Computed values

Formula  Symmetry  Theory  Result
ZnBeS2  R3m  r²SCAN  mean Bader charge (Zn) 0.95 e; mean Bader charge (Be) 1.68 e; mean Bader charge (S) -1.31 e
Rb2LiCl3  Cmcm  r2SCAN+rVV10  mean Bader charge (Rb) 0.85 e; mean Bader charge (Li) 0.90 e; mean Bader charge (Cl) -0.87 e
MoPt2Zn  P4/mmm  r²SCAN  mean Bader charge (Mo) 0.92 e; mean Bader charge (Pt) -0.74 e; mean Bader charge (Zn) 0.57 e
TlP5  Pmc21  r²SCAN  mean Bader charge (Tl) 0.54 e; mean Bader charge (P) -0.11 e
BaIr2Zn  R-3m  r²SCAN  mean Bader charge (Ba) 1.30 e; mean Bader charge (Ir) -0.79 e; mean Bader charge (Zn) 0.29 e
PuNi3-type YNi3  -  r²SCAN  mean Bader charge (Y) 1.58 e; mean Bader charge (Ni) -0.53 e
La3AuSnSe7  P63  r2SCAN+rVV10  mean Bader charge (La) 1.86 e; mean Bader charge (Au) -0.15 e; mean Bader charge (Sn) 1.27 e; mean Bader charge (Se) -0.96 e
K2Na2ThO4  C2/m  r²SCAN  mean Bader charge (K) 0.81 e; mean Bader charge (Na) 0.84 e; mean Bader charge (Th) 2.61 e; mean Bader charge (O) -1.47 e
La2GaGe3  Fmmm  r²SCAN  mean Bader charge (La) 1.45 e; mean Bader charge (Ga) -0.42 e; mean Bader charge (Ge) -0.82 e
ordered K1.5Na0.5HfO3  C2/m  r²SCAN  mean Bader charge (K) 0.82 e; mean Bader charge (Na) 0.86 e; mean Bader charge (Hf) 2.65 e; mean Bader charge (O) -1.43 e
Pb3CdF8  Pm-3m  r²SCAN  mean Bader charge (Pb) 1.62 e; mean Bader charge (Cd) 1.54 e; mean Bader charge (F) -0.80 e
GdLuCu2Ge2  P3m1  r²SCAN  mean Bader charge (Gd) 1.56 e; mean Bader charge (Lu) 1.65 e; mean Bader charge (Cu) -0.47 e; mean Bader charge (Ge) -1.13 e
Sr5Cu4  P63/mcm  r²SCAN  mean Bader charge (Sr) 1.19 e; mean Bader charge (Cu) -1.49 e
CsCaScBr6  P312  r2SCAN+rVV10  mean Bader charge (Cs) 0.88 e; mean Bader charge (Ca) 1.56 e; mean Bader charge (Sc) 1.94 e; mean Bader charge (Br) -0.73 e
LaNiRhGaP  P4/nmm  r²SCAN  mean Bader charge (La) 1.58 e; mean Bader charge (Ni) 0.00 e; mean Bader charge (Rh) -1.01 e; mean Bader charge (Ga) 0.27 e; mean Bader charge (P) -0.83 e
PbBi2Se4  R-3m  r2SCAN+rVV10  mean Bader charge (Pb) 0.93 e; mean Bader charge (Bi) 1.11 e; mean Bader charge (Se) -0.79 e
ReHCl6  P-1  r2SCAN+rVV10  mean Bader charge (Re) 1.98 e; mean Bader charge (H) 0.42 e; mean Bader charge (Cl) -0.40 e
L12 LuAl3  -  r²SCAN  mean Bader charge (Lu) 1.15 e; mean Bader charge (Al) -0.38 e
FeC3O3S  P-1  r2SCAN+rVV10  mean Bader charge (Fe) 0.79 e; mean Bader charge (C) 1.00 e; mean Bader charge (O) -1.19 e; mean Bader charge (S) -0.23 e
C6H12CaO12S2  P-1  r2SCAN+rVV10  mean Bader charge (Ca) 1.68 e; mean Bader charge (H) 0.55 e; mean Bader charge (C) 0.16 e; mean Bader charge (O) -1.33 e; mean Bader charge (S) 3.40 e
Hf10VSnSb4  I422  r²SCAN  mean Bader charge (Hf) 0.91 e; mean Bader charge (V) -0.58 e; mean Bader charge (Sn) -1.82 e; mean Bader charge (Sb) -1.68 e
Pt6InSn  P4/mmm  r²SCAN  mean Bader charge (Pt) -0.40 e; mean Bader charge (In) 1.13 e; mean Bader charge (Sn) 1.25 e
TiTeSe  P3m1  r2SCAN+rVV10  mean Bader charge (Ti) 1.58 e; mean Bader charge (Te) -0.66 e; mean Bader charge (Se) -0.93 e
SrCaZnSi3  Fmmm  r²SCAN  mean Bader charge (Sr) 1.33 e; mean Bader charge (Ca) 1.39 e; mean Bader charge (Zn) -0.36 e; mean Bader charge (Si) -0.78 e
CsAgAl2Cl8  P-3  r2SCAN+rVV10  mean Bader charge (Cs) 0.89 e; mean Bader charge (Ag) 0.66 e; mean Bader charge (Al) 2.46 e; mean Bader charge (Cl) -0.81 e
CsH2ICl8  P-1  r2SCAN+rVV10  mean Bader charge (Cs) 0.89 e; mean Bader charge (H) 0.36 e; mean Bader charge (I) 1.80 e; mean Bader charge (Cl) -0.42 e
CaLaPdGa  F-43m  r²SCAN  mean Bader charge (Ca) 1.33 e; mean Bader charge (La) 1.31 e; mean Bader charge (Pd) -1.46 e; mean Bader charge (Ga) -1.19 e
Sr6NiAu2  R-3  r²SCAN  mean Bader charge (Sr) 1.01 e; mean Bader charge (Ni) -2.33 e; mean Bader charge (Au) -1.87 e
ordered KI0.25Br0.75  Cmmm  r2SCAN+rVV10  mean Bader charge (K) 0.84 e; mean Bader charge (I) -0.81 e; mean Bader charge (Br) -0.84 e
Cs3RbK2H6  C2/m  r2SCAN+rVV10  mean Bader charge (Cs) 0.75 e; mean Bader charge (Rb) 0.77 e; mean Bader charge (K) 0.79 e; mean Bader charge (H) -0.77 e
Yb2RuH6  Fm-3m  r²SCAN  mean Bader charge (Yb) 1.51 e; mean Bader charge (Ru) -0.06 e; mean Bader charge (H) -0.49 e
Rb5Te2I2  Cmce  r2SCAN+rVV10  mean Bader charge (Rb) 0.79 e; mean Bader charge (Te) -1.14 e; mean Bader charge (I) -0.83 e